Computed values

Compound & Symmetry & Functional & Estimated Stokes shift of Ce³⁺ [eV] & Estimated width of each of Ce³⁺'s two emission bands at 300 K [meV] \\
\hline
BaLuGaO$_{2}$S$_{2}$ & Pnma & an estimate of Ce³⁺'s light (r2SCAN+U ΔSCF and a learned potential's force constants) & 0.29 & 220 \\
Sr$_{3}$SiO$_{5}$ & P4/ncc & an estimate of Ce³⁺'s light (r2SCAN+U ΔSCF and a learned potential's force constants) & 0.36 & 243 \\